At the DFT-r2SCAN level, ZnGe2As3 (Cc) shows a PDOS(EF) of zinc 3d orbitals per eV per atom of Zn of 0.007, a PDOS(EF) of germanium 4s orbitals per eV per atom of Ge of 0.18, a PDOS(EF) of germanium 4p orbitals per eV per atom of Ge of 0.23, a PDOS(EF) of arsenic 4s orbitals per eV per atom of As of 0.055 and a PDOS(EF) of arsenic 4p orbitals per eV per atom of As of 0.28.
At the r2SCAN+D3(BJ) level, As3TeS2 (P-3m1) shows an electron band mass of 0.14 m0.
According to r2SCAN+U, Sr2MnGe2O7 (P-421m) has a single-crystal elastic constant C11 of 121 GPa, a single-crystal elastic constant C12 of 73.0 GPa, a single-crystal elastic constant C13 of 51.3 GPa, a single-crystal elastic constant C33 of 130 GPa, a single-crystal elastic constant C44 of 25.3 GPa and a single-crystal elastic constant C66 of 40.2 GPa.
According to DFT-r2SCAN, intermetallic Sr4Cu2Zn3 (C2/m) has a formation energy from the elements of -0.1 eV atom⁻¹.
At the DFT-r2SCAN level, intermetallic LaNiPd (P-6m2) shows an unscreened free-electron (Drude) plasma energy of 3.15 eV, an energy of the lowest plasmon mode of 8.95 eV, a solar absorptivity of the opaque material of 44 %, a visible light transmission (VLT) through a 10 nm film of 21 %, a spectral extent of optical hyperbolicity of 0.00 eV and an average interband ε₂ between 800 and 2500 nm of 28.
At the DFT-r2SCAN level, yttrium copper gallium silicide (YCu2GaSi) (I4mm) shows a CIE 1976 lightness of 75, a CIELAB a* of 2, a b* of 5 and a colour coordinate C* (CIELAB) of 5.
According to DFT-PBEsol, Na3TaSe2Po2 (Fmm2) (remark: doubtful) has a mean electronic dielectric constant ε∞ of 7.855 and a long-wavelength index of refraction (isotropic average) of 2.803.
According to DFT-r2SCAN, Mg2Co3CrS8 (R-3m) (at 300 K) has a percentage ratio of third-order to harmonic forces under classical thermal sampling of 15, a percentage contribution of four-phonon processes to the scattering of heat-carrying phonons of 4 and a tunnelling contribution as a percentage of thermal conductivity of 1.
According to r2SCAN+rVV10, thallium silver plutonium bromide (TlAgPuBr6) (P-31c) has a computed VBM–CBM gap of 0.2 eV.
As measured, Al2Te3 (phase not stated) has a formation enthalpy of -318.8 kJ/mol (298 K). According to MS1, aluminum telluride (I41md) has a formation energy from the elements of -0.5 eV atom⁻¹.
At the r2SCAN+rVV10 level, GdPSe3S (P-1) shows a net spin moment of 0.0 μB per atom.
At the the study of a defect in HSE06 (with r2SCAN+rVV10's lattice and size correction) level, the I_{Te} defect in magnesium beryllium telluride (MgBeTe2) (I-42d) shows a donor ionisation energy EC − ED calculated with HSE06 of 0.22 eV, a defect acceptor ionization energy EA − EV calculated with HSE06 of 2.65 eV and a depth of the deepest CTL from the closest band edge (HSE06 hybrid functional) of 0.22 eV.
According to r2SCAN+rVV10, a (110)-oriented ordered MgSe0.75S0.25 surface (Pmn21) (MgS-terminated, with MgSe beneath) has a surface energy of 0.7 J m-2.
According to r2SCAN+U, sodium nickel manganese oxide (Na2NiMnO4) (P2/m) has an electron band mass of 1.50 m0.
At the DFT-r2SCAN level, ordered Ba0.5Ca0.5PdZn (P-3m1) shows a formation energy from the elements of -0.6 eV atom⁻¹.
According to r2SCAN+rVV10, C12H9CoO4 (C2/c) has an average Bader volume per Co atom of 9.7 Å^3, an average Bader volume per H atom of 5.2 Å^3, an average Bader volume per C atom of 9.1 Å^3 and an average Bader volume per O atom of 17.5 Å^3.
At the DFT-r2SCAN level, intermetallic Y4PtSn8 (Pmm2) shows an ε′(633 nm) of 0.56 and an ε2 at 633 nm of 22.
At the r2SCAN+rVV10 with HSE06 band edges level, the Hf_{Zn} defect in zinc-blende ZnTe (Δμ at the growth limit of lowest defect ΔHf) shows a formation energy for EF in the middle of the band gap of 2.39 eV.
According to r2SCAN+rVV10, C18H22N2O10 (P-1) has an electron DOS effective mass of 14 m0, an effective conduction band density of states (300 K) of 1.3e+21 cm^-3, an energy separation to the next conduction band of 0.95 eV, an effective hole mass of 3.5 m0, a hole DOS mass mdh of 4.8 m0 and an effective density of states at the valence band edge at 300 K of 2.7e+20 cm^-3.
At the r2SCAN+rVV10 with HSE06 band edges level, a film of Cu(100) [Fm-3m] on ZnGa2S4(100) [I-4] (remark: this method failed a lab check: a barrier's change between two metals on one substrate) shows a barrier height ΦBn of 1.63 eV and a barrier height ΦBp of 1.94 eV.
At the DFT-r2SCAN level, cerium copper antimonide (Ce3Cu3Sb4) (I-43d) shows an average Bader volume per Ce atom of 21.3 Å^3, an average Bader volume per Cu atom of 16.0 Å^3 and an average Bader volume per Sb atom of 31.0 Å^3.
At the DFT-PBEsol level, cesium thallium mercury antimonide (CsTlHg2Sb2) (P-3m1) (remark: without LO-TO splitting) shows a highest-frequency Γ mode without LO–TO splitting of 133 cm^-1.
According to r2SCAN+rVV10, Pnma Co2Si(001) on R-3m MgCN2(11-20) has a shortest distance across the interface of 2.02 Å and an interfacial dipole of 1.09 eV.
At the DFT-r2SCAN level, intermetallic Nb2FeGa3 (P63/mmc) shows an atomic volume of 15 Å3/atom.